At the DFT (r2SCAN) level, amorphous Ta0.6Ge0.4O2.3 deposited on Ge (remark: a learned potential made the glass; this method failed its lab check) shows a density of the dielectric of 5.587 g/cm3 and an electronic dielectric constant of the gate insulator of 3.335.
At the DFT (r2SCAN) level, amorphous Si0.9Ga0.1O1.42N0.35 deposited on Si (remark: a learned potential made the glass; this method failed its lab check) shows a density of the dielectric of 2.592 g/cm3 and an electronic dielectric constant of the gate insulator of 2.548.